Simulation summary

Compound & Space group & Theory & Remark & Result \\
\hline
Ir$_2$O$_{12}$Os$_3$Re & No. 10 & PBEsol & the magnetic order is undecided & net magnetic moment 1.08 μB/formula unit \\
TiCo & Pm-3m & PBEsol & doubtful & magnetic moment 0.68 μB/formula unit \\
ClLi$_7$N$_2$ & No. 166 & r2SCANh & - & total magnetic moment 0.00 μB per formula unit \\
Cs$_2$FeO$_4$Sc & No. 216 & r2SCAN+U & - & total magnetization per formula unit 0.00 μB \\
Al$_{15}$GaN$_{16}$O$_{16}$Zn$_{16}$ & No. 8 & r2SCANh & - & magnetic moment 0.00 μB per formula unit \\
CdCu$_2$Po$_4$Sn & No. 121 & r2SCAN+rVV10 & - & magnetic moment 0.00 μB per formula unit \\
Mn$_{13}$Na$_{10}$P$_{12}$ & No. 25 & r2SCAN & the magnetic order is undecided & total spin moment per formula unit 4.99 μB \\
K$_3$Mn$_2$O$_8$ & No. 166 & r2SCAN+U & the magnetic order is undecided & magnetic moment 1.00 μB per formula unit \\
I$_2$Mn & No. 164 & HSEsol & in its own antiferromagnetic order & magnetic moment per formula unit 0.00 μB \\
Ba$_2$Fe$_3$O$_7$ & No. 160 & HSE06 & - & total magnetic moment 0.00 μB per formula unit \\
Co$_2$NbPb & No. 225 & LDA & another spin order may be lower & total magnetic moment 1.34 μB/formula unit \\
I$_2$La$_2$Ru & No. 164 & r2SCAN+rVV10 & - & net moment 0.00 μB/formula unit \\